DFT results

- Ba₂SrCaCu in P4/mmm, No. 123: DFT-r2SCAN unit-cell volume (5 atoms) 241.7 Å³
- HfZrGe₂O₈ in I-4, No. 82: DFT-PBEsol unit cell volume 247.2 Å³, number of atoms in the cell 24, volume per atom 10.30 Å³